{"compound": "CeNiC₂", "space_group": "#38", "method": "r2SCAN+D4", "remark": "in its own antiferromagnetic order", "total spin moment [μB per formula unit]": 0.00}
{"compound": "MgH2F4", "space_group": "C2/m", "method": "r2SCAN+rVV10", "total spin moment [μB per formula unit]": 0.00}